Calculated properties

monoclinic Mg₂CdZnSe₂S₂ in C2 was studied in PET-OMAD-S (machine-learned potential), where its mean atomic volume equals 23.8 Å3/atom.

orthorhombic TcOI₂ in Immm was studied in r2SCAN+rVV10, where its E_form equals -0.69 eV atom⁻¹.

Within a model fitted to full electron-phonon transport (PBEsol, on bands fitted to HSE06's, with spin-orbit coupling), trigonal ZrGe₂O₆ in P3̄1m (carriers: electrons) is found to have an optimal orientation-averaged n-type S²σ from a model fitted to full e-ph matrix elements of 33 μW/(cm K²).

Within r²SCAN, fergusonite YNbO₄ is found to have an average atomic basin volume of yttrium from Bader analysis of 11.8 Å3, an average atomic basin volume of niobium from Bader analysis of 9.6 Å3 and an average atomic basin volume of oxygen from Bader analysis of 13.1 Å3.

cubic ScCoBi in F4̄3m was studied in r²SCAN, where its G equals 51.8 GPa, its Young's modulus equals 129 GPa, its Poisson's coefficient ν equals 0.24, its crystallographic density D_x equals 8.52 g/cc, its B equals 83.9 GPa and its universal elastic anisotropy index equals 0.04.

Sr3SiO in Imma was studied in r2SCAN + spin-orbit coupling (remark: The undoped crystal's own electrons and holes change the coefficient by 10 μV/K or more up to 10¹⁸ per cm³ at 600 K and up to 10¹⁹ at 900 K, and the second set's often at heavier doping and lower temperature too. Those values hang on the gap, and on giving electrons and holes the same relaxation time. r2SCAN usually makes a gap too narrow. HSE06 gives these bands a gap of 0.58 eV), where its Seebeck coefficient S_c of the undoped material at room temperature equals 65 uV/K, its Seebeck coefficient S_c of the undoped material at 600 K equals 15 uV/K and its Seebeck coefficient S_c of the undoped material at 900 K equals 9 uV/K.

Within r²SCAN, MgZn3O4 in Pmn21 is found to have a mean atomic volume of 11.8 Å3/atom.

Within HSE, monoclinic C₅H₃ClN₂O₂ in P2₁/c is found to have a theoretical band gap of 3.63 eV.